First-principles data

r2SCAN meta-GGA predicts that the silver fluoride Ag₅F (Cm) has an E_above_hull of 91 meV atom⁻¹, a cohesive energy of the solid of 2.87 eV per atom, a density of states at the Fermi level of 0.23 per eV per atom, an unrenormalized Sommerfeld coefficient γ_0 of 3.18 mJ/(mol K²) and a density ρ of 9.41 g/cc. r2SCAN meta-GGA predicts that the europium nickel phosphide EuNi₂P₄ (Fddd) has an E_above_hull of 0.0 meV atom⁻¹, a cohesive energy of the solid of 4.34 eV per atom, a density of states at the Fermi level of 0.41 per eV per atom, an unrenormalized Sommerfeld coefficient γ_0 of 6.72 mJ/(mol K²) and a density ρ of 5.72 g/cc. r2SCAN+rVV10 predicts that the strontium yttrium selenide Sr₃YSe₄ (Cmmm) has an E_above_hull of 33 meV atom⁻¹, a cohesive energy of the solid of 4.89 eV per atom, a density of states at the Fermi level of 0.26 per eV per atom, an unrenormalized Sommerfeld coefficient γ_0 of 4.80 mJ/(mol K²) and a density ρ of 4.92 g/cc. r2SCAN meta-GGA predicts that intermetallic Cu₃Ag (C2/m) has an E_above_hull of 106 meV atom⁻¹, a cohesive energy of the solid of 3.53 eV per atom, a density of states at the Fermi level of 0.29 per eV per atom, an unrenormalized Sommerfeld coefficient γ_0 of 2.72 mJ/(mol K²) and a density ρ of 9.54 g/cc. r2SCAN meta-GGA gives the samarium nickel boride SmNiB₄ (I4/mmm) an E_above_hull of 0.0 meV atom⁻¹, a density of states at the Fermi level of 0.29 per eV per atom, an unrenormalized Sommerfeld coefficient γ_0 of 4.14 mJ/(mol K²) and a density ρ of 6.78 g/cc. r2SCAN meta-GGA gives ordered ZrNi₂Ga₀.₅Al₀.₅ (P3̄m1) an E_above_hull of 0.0 meV atom⁻¹, a cohesive energy of the solid of 5.18 eV per atom, a density of states at the Fermi level of 0.68 per eV per atom, an unrenormalized Sommerfeld coefficient γ_0 of 6.40 mJ/(mol K²) and a density ρ of 7.40 g/cc. Experiment gives YbNi2B2C (I4/mmm) a Sommerfeld coefficient of 529.8 mJ/(mol K²) (heavy fermion, below 1 K). r2SCAN meta-GGA predicts that YbNi2B2C (I4/mmm) has an E_above_hull of 0.0 meV atom⁻¹, a cohesive energy of the solid of 5.73 eV per atom, a density of states at the Fermi level of 0.45 per eV per atom, an unrenormalized Sommerfeld coefficient γ_0 of 6.42 mJ/(mol K²), a density ρ of 8.50 g/cc and a ΔH_f (incl. SOC) of -0.522 eV per atom. r2SCAN meta-GGA predicts that the tantalum palladium sulfide Ta₂PdS₅ (C2/m) has an E_above_hull of 3 meV atom⁻¹, a cohesive energy of the solid of 5.37 eV per atom, a density of states at the Fermi level of 0.31 per eV per atom, an unrenormalized Sommerfeld coefficient γ_0 of 5.84 mJ/(mol K²), a density ρ of 6.78 g/cc and a ΔH_f (incl. SOC) of -1.017 eV per atom. r2SCAN meta-GGA gives intermetallic Mg₂Pt₃In (Cmmm) an E_above_hull of 7 meV atom⁻¹, a cohesive energy of the solid of 4.62 eV per atom, a density of states at the Fermi level of 0.20 per eV per atom, an unrenormalized Sommerfeld coefficient γ_0 of 2.76 mJ/(mol K²), a density ρ of 12.81 g/cc and a ΔH_f (incl. SOC) of -0.773 eV per atom. r2SCAN meta-GGA gives NbWCr4 (F-43m) an E_above_hull of 238 meV atom⁻¹, a cohesive energy of the solid of 4.51 eV per atom, a density of states at the Fermi level of 1.19 per eV per atom, an unrenormalized Sommerfeld coefficient γ_0 of 16.74 mJ/(mol K²), a density ρ of 10.06 g/cc and a ΔH_f (incl. SOC) of 0.220 eV per atom. r2SCAN meta-GGA predicts that Mn₂₃B₂C₄ (Imm2) has an E_above_hull of 78 meV atom⁻¹, a cohesive energy of the solid of 4.08 eV per atom, a density of states at the Fermi level of 0.60 per eV per atom, an unrenormalized Sommerfeld coefficient γ_0 of 41.2 mJ/(mol K²) and a density ρ of 7.09 g/cc. r2SCAN meta-GGA gives intermetallic SrIn₂Sn (P2₁/m) an E_above_hull of 71 meV atom⁻¹, a cohesive energy of the solid of 2.88 eV per atom, a density of states at the Fermi level of 0.29 per eV per atom, an unrenormalized Sommerfeld coefficient γ_0 of 2.72 mJ/(mol K²), a density ρ of 5.80 g/cc and a ΔH_f (incl. SOC) of -0.419 eV per atom. r2SCAN meta-GGA predicts that intermetallic Mn₂Rh₉Cu (P4/mmm) has an E_above_hull of 43 meV atom⁻¹, a cohesive energy of the solid of 5.06 eV per atom, a density of states at the Fermi level of 1.20 per eV per atom, an unrenormalized Sommerfeld coefficient γ_0 of 33.8 mJ/(mol K²) and a density ρ of 11.22 g/cc. r2SCAN meta-GGA predicts that Gd₃B₂N₄ (Immm) has an E_above_hull of 4 meV atom⁻¹, a cohesive energy of the solid of 6.40 eV per atom, a density of states at the Fermi level of 0.11 per eV per atom, an unrenormalized Sommerfeld coefficient γ_0 of 2.25 mJ/(mol K²) and a density ρ of 8.19 g/cc. r2SCAN meta-GGA gives Y₂VCoSi₂C (Cm) an E_above_hull of 63 meV atom⁻¹, a cohesive energy of the solid of 5.63 eV per atom, a density of states at the Fermi level of 0.46 per eV per atom, an unrenormalized Sommerfeld coefficient γ_0 of 7.63 mJ/(mol K²) and a density ρ of 5.25 g/cc. r2SCAN meta-GGA gives intermetallic Pr₃Cu₄Sn₄ (Immm) (remark: 4f levels left out) an E_above_hull of 0.0 meV atom⁻¹, a density of states at the Fermi level of 0.21 per eV per atom, an unrenormalized Sommerfeld coefficient γ_0 of 5.4 mJ/(mol K²), a density ρ of 7.84 g/cc and a ΔH_f (incl. SOC) of -0.574 eV per atom.